Calculated properties

We ran r2SCAN+rVV10 with HSE06 band edges on V_Hg in HgZn3Te4 in No. 31 (in the growth that favours it most) (remark: further charges may be stable) and found that its energy of defect formation with the Fermi level at the gap centre is 0.54 eV.
We ran r2SCAN with HSE06 band edges on Si_Al in CuAu-ordered GaAlAs2 in No. 115 (in the growth that favours it most) and found that its energy of defect formation with the Fermi level at the gap centre is 0.35 eV.
We ran r2SCAN with HSE06 band edges on As on Al's site in wurtzite AlAs in P63mc (in the growth that favours it most) (remark: further charges may be stable) and found that its energy of defect formation with the Fermi level at the gap centre is 1.44 eV.
We ran r2SCAN+rVV10 with HSE06 band edges on Sn_In in InSbS3 in No. 62 (in the growth that favours it most) (remark: further charges may be stable) and found that its energy of defect formation with the Fermi level at the gap centre is -0.28 eV.
We ran r2SCAN+rVV10 with HSE06 band edges on Bi vacancy in Bi3SbTe6 in P21/m (site 2e at 0.42 0.25 0.86, in the growth that favours it most) (remark: further charges may be stable) and found that its energy of defect formation with the Fermi level at the gap centre is 0.84 eV.
When V_Be in Cd4BeSe5 in No. 82 (in the growth that favours it most) is calculated with r2SCAN+rVV10 with HSE06 band edges (remark: further charges may be stable), the energy of defect formation with the Fermi level at the gap centre is 1.51 eV.
When Zn_Sr in SrZn2(AsO4)2 in No. 14 (in the growth that favours it most) is calculated with r2SCAN with HSE06 band edges, the energy of defect formation with the Fermi level at the gap centre is 1.45 eV.
We ran r2SCAN+rVV10 with HSE06 band edges on La_Ba in BaAgSb in No. 194 (in the growth that favours it most) and found that its energy of defect formation with the Fermi level at the gap centre is 0.73 eV.
We ran r2SCAN with HSE06 band edges on N_S in SrCuScSe2S in No. 63 (in the growth that favours it most) and found that its energy of defect formation with the Fermi level at the gap centre is 2.21 eV.
When Cr_Cu in AgCuCdGeSe4 in No. 82 (in the growth that favours it most) is calculated with r2SCAN+rVV10 with HSE06 band edges (remark: further charges may be stable), the energy of defect formation with the Fermi level at the gap centre is 1.23 eV.
We ran r2SCAN with HSE06 band edges on Sr on Sn's site in SrSnO3 in Imma (in the growth that favours it most) (remark: further charges may be stable; The perfect crystal gains by a distortion that a defect or a carrier set off in another calculation, so it is probably unstable at 0 K, and these numbers are for the undistorted form) and found that its energy of defect formation with the Fermi level at the gap centre is 3.51 eV.
We ran r2SCAN with HSE06 band edges on O_As in SrZn2As2 in No. 164 (in the growth that favours it most) and found that its energy of defect formation with the Fermi level at the gap centre is 1.65 eV.
When Pd_i in Ta2Pd3Se8 in No. 55 (in the growth that favours it most) is calculated with r2SCAN with HSE06 band edges (remark: further charges may be stable), the energy of defect formation with the Fermi level at the gap centre is 0.64 eV.
We ran r2SCAN with HSE06 band edges on Eu on Zn's site in beta-Zn2P2O7 in C2/m (in the growth that favours it most) and found that its energy of defect formation with the Fermi level at the gap centre is 1.17 eV.
We ran r2SCAN with HSE06 band edges on V_O in double perovskite Sr2InTaO6 (site 4e at 0.33 0.23 0.04, in the growth that favours it most) (remark: further charges may be stable) and found that its energy of defect formation with the Fermi level at the gap centre is 1.35 eV.
We ran r2SCAN with HSE06 band edges on Bi_i in Bi2Si2O7 in No. 12 (in the growth that favours it most) (remark: further charges may be stable) and found that its energy of defect formation with the Fermi level at the gap centre is 2.02 eV.
We ran r2SCAN+rVV10 with HSE06 band edges on H vacancy in C10H14Cu2I2N4Se2 in P21/c (site 4e at 0.42 0.17 0.08, in equilibrium with the phases into which the crystal would decompose) (remark: further charges may be stable) and found that its energy of defect formation with the Fermi level at the gap centre is 1.50 eV.
We ran r2SCAN with HSE06 band edges on F on O's site in Ba2BiSbO6 in R-3 (in the growth that favours it most) and found that its energy of defect formation with the Fermi level at the gap centre is 0.81 eV.
When N_Te in AgCd2AlTe4 in No. 121 (in the growth that favours it most) is calculated with r2SCAN+rVV10 with HSE06 band edges, the energy of defect formation with the Fermi level at the gap centre is 3.64 eV.
We ran r2SCAN with HSE06 band edges on Cr on Cu's site in wurtzite-stannite Cu2HgGeS4 in Pmn21 (in the growth that favours it most) and found that its energy of defect formation with the Fermi level at the gap centre is 1.50 eV.
We ran r2SCAN with HSE06 band edges on F_S in Cu2CdSiTe2S2 in No. 42 (in the growth that favours it most) and found that its energy of defect formation with the Fermi level at the gap centre is 1.20 eV.
We ran r2SCAN with HSE06 band edges on Er_Pt in Rb2Pt(CN)4 in No. 74 (in equilibrium with the phases into which the crystal would decompose) (remark: further charges may be stable) and found that its energy of defect formation with the Fermi level at the gap centre is 3.96 eV.
We ran r2SCAN+rVV10 with HSE06 band edges on F_Te in Mg3CdTe4 in No. 115 (site 2g at 0 0.5 0.63, in the growth that favours it most) and found that its energy of defect formation with the Fermi level at the gap centre is 1.59 eV.
We ran r2SCAN with HSE06 band edges on Ge_N in MgGeN2 in No. 122 (in equilibrium with the phases into which the crystal would decompose) and found that its energy of defect formation with the Fermi level at the gap centre is 4.79 eV.
We ran r2SCAN with HSE06 band edges on Se_Sb in MgTa2Ir3Sb3 in No. 9 (site 4a at 0.27 0.42 0.75, in the growth that favours it most) and found that its energy of defect formation with the Fermi level at the gap centre is 2.48 eV.
When Ca_i in Ca2NF in No. 227 (in the growth that favours it most) is calculated with r2SCAN with HSE06 band edges (remark: further charges may be stable), the energy of defect formation with the Fermi level at the gap centre is 4.88 eV.
When O vacancy in WOF4 in I4 (in the growth that favours it most) is calculated with r2SCAN+rVV10 with HSE06 band edges (remark: further charges may be stable), the energy of defect formation with the Fermi level at the gap centre is -0.61 eV.
We ran r2SCAN with HSE06 band edges on Al_Zn in La3ZnAlS7 in No. 173 (in the growth that favours it most) and found that its energy of defect formation with the Fermi level at the gap centre is 0.25 eV.
When Ag_i in monoclinic HfO2 in No. 14 (in the growth that favours it most) is calculated with r2SCAN with HSE06 band edges (remark: further charges may be stable), the energy of defect formation with the Fermi level at the gap centre is 4.51 eV.
When V_Si in ScSiTe3 in No. 162 (in the growth that favours it most) is calculated with r2SCAN+rVV10 with HSE06 band edges (remark: further charges may be stable), the energy of defect formation with the Fermi level at the gap centre is 1.76 eV.
When Ta_Mo in MoTe2 in No. 187 (site 2h at 1/3 2/3 0.32, in the growth that favours it most) is calculated with r2SCAN+rVV10 with HSE06 band edges, the energy of defect formation with the Fermi level at the gap centre is 0.01 eV.
When In_Cd in chalcopyrite CdGeAs2 (in the growth that favours it most) is calculated with r2SCAN+rVV10 with HSE06 band edges, the energy of defect formation with the Fermi level at the gap centre is 0.13 eV.